According to MACE-MPA-0 (machine-learned potential), TiSi2O6 in Cc, No. 9 has a cell volume V (36 atoms) of 558.2 Å³.